First-principles data

When LiFeF4 [Cm, no. 8] is calculated with r2SCAN+U, the magnetic moment per formula unit is 0.00 μB.
We ran DFT (PBE) on tetragonal CsPb2Cl5 and found that its net moment is 0.00 μB per formula unit.
We ran r2SCAN+rVV10 on Ni2CrTe3 [P21/m] and found that its net moment per formula unit is 0.00 μB.
When BiVO4 [P4/nbm, no. 125] is calculated with DFT (PBE), the net moment is 0.00 μB per formula unit.
When NbFeNi2 [I4/mmm] is calculated with HSE06 hybrid DFT, the total magnetic moment is 2.47 μB/formula unit.
We ran r2SCAN meta-GGA on MnFePdNi [Pmm2, no. 25] (remark: another spin order may be lower) and found that its net moment per formula unit is 7.88 μB.
We ran r2SCAN+rVV10 on Li4Ag2In [C2/m] and found that its net magnetic moment is 0.00 μB per formula unit.
We ran r2SCAN meta-GGA on BaThNb4Si4C2 [P4/mmm, no. 123] and found that its magnetic moment is 0.00 μB/formula unit.